Calculated properties

lithium cesium sulfate in P21/c, no. 14 / r2SCAN meta-GGA / Fröhlich coupling constant α for electrons: 4.76 / polaron binding energy for electrons: 162 meV / m*_pol (electron): 1.8 mₑ / average LO phonon energy: 32 meV